Computed values

MnP-type FeAs (space group Pnma) by PBEsol+DMFT (remark: not the ground state) -> linear specific heat coefficient γ 12.774 mJ/(mol K²)
La2Ir3Ni (space group R-3m) by PBEsol+DMFT (remark: doubtful: differences from other cells or methods may come from unequal k-meshes, smearings or other settings) -> linear specific heat coefficient γ 10.164 mJ/(mol K²)